Calculated properties

C2La7Sn3 [Cmmm, #65]
functional: DFT-r2SCAN
colour CIELAB (L*): 75
colour CIELAB (a*): 1
colour CIELAB (b*): 2
colour CIELAB (C*): 2

Au2BiCa3 [P-3m1, #164]
functional: DFT-r2SCAN
colour CIELAB (L*): 77
colour CIELAB (a*): 6
colour CIELAB (b*): 1
colour CIELAB (C*): 6

Cu4Ga3La2Sn [P-4m2, #115]
functional: DFT-r2SCAN
colour CIELAB (L*): 78
colour CIELAB (a*): -1
colour CIELAB (b*): 5
colour CIELAB (C*): 5

Ag2Al5Ga5 [C2/m, #12]
functional: DFT-r2SCAN
colour CIELAB (L*): 93
colour CIELAB (a*): 0.00
colour CIELAB (b*): 0.00
colour CIELAB (C*): 0.00

SrRhSb [Pnma]
functional: DFT-r2SCAN
colour CIELAB (L*): 63
colour CIELAB (a*): 6
colour CIELAB (b*): 1
colour CIELAB (C*): 6

InScSnZn [Pmmm, #47]
functional: DFT-r2SCAN
colour CIELAB (L*): 85
colour CIELAB (a*): -1
colour CIELAB (b*): 6
colour CIELAB (C*): 6

Au2CuGe [P4/mmm]
functional: DFT-r2SCAN
colour CIELAB (L*): 84
colour CIELAB (a*): 0.00
colour CIELAB (b*): 4
colour CIELAB (C*): 4

Hf2MgNZr [P4/mmm, #123]
functional: DFT-r2SCAN
colour CIELAB (L*): 75
colour CIELAB (a*): 3
colour CIELAB (b*): -3
colour CIELAB (C*): 4

Ba2Au7Ga2 [C2/m]
functional: DFT-r2SCAN
colour CIELAB (L*): 77
colour CIELAB (a*): 2
colour CIELAB (b*): 3
colour CIELAB (C*): 4

Ge6InSe8 [R-3, #148]
functional: r2SCAN+rVV10
colour CIELAB (L*): 68
colour CIELAB (a*): -1
colour CIELAB (b*): 0.00
colour CIELAB (C*): 1

AgAu2Zn [Immm, #71]
functional: DFT-r2SCAN
colour CIELAB (L*): 88
colour CIELAB (a*): 3
colour CIELAB (b*): 12
colour CIELAB (C*): 12

InPd2Sc2 [Immm, #71]
functional: DFT-r2SCAN
colour CIELAB (L*): 73
colour CIELAB (a*): 3
colour CIELAB (b*): 4
colour CIELAB (C*): 5